Computed values

formula, system, method, remark, transition level ε(2+/+) measured from the VBM [eV], transition level ε(2+/+) measured down from the CBM [eV], transition level ε(+/2-) measured from the VBM [eV], transition level ε(+/2-) measured down from the CBM [eV]
rock-salt lead telluride, tellurium on the lead site, r2SCAN+rVV10 with HSE06 band edges, further charges may be stable, 0.49, 0.66, 0.57, 0.57